## chalcopyrite SnMgP2
derived from AMSET without the carriers' screening of phonons (r2SCAN's bands fitted to HSE06's, with spin-orbit coupling), and from the phonons' Boltzmann equation (r2SCAN+rVV10) results
n-type zT_max at 900 K with κ_lat extrapolated from 300 K: 0.432

## TaCu3Te2Se2 in Cmm2, temperature: 300
derived from AMSET without the carriers' screening of phonons (r2SCAN's bands fitted to HSE06's, with spin-orbit coupling), and from the phonons' Boltzmann equation (r2SCAN) results
n-type zT_max at 900 K with κ_lat extrapolated from 300 K: 1.20